Within rev-vdW-DF2, beta-As2Te3 [R-3m] is found to have a monolayer ionization potential of 5.06 eV, an areal magnetization of an isolated monolayer of 0 μB per nm², a calculated monolayer Eg,dir − Eg of 0.06 eV and a calculated bulk-to-monolayer band-gap widening of 0.53 eV.

Within rev-vdW-DF2, rhombohedral As2Te2S [R-3m, rhombohedral] is found to have a monolayer ionization potential of 5.11 eV, an areal magnetization of an isolated monolayer of 0 μB per nm², a calculated monolayer Eg,dir − Eg of 0.16 eV and a calculated bulk-to-monolayer band-gap widening of 0.39 eV.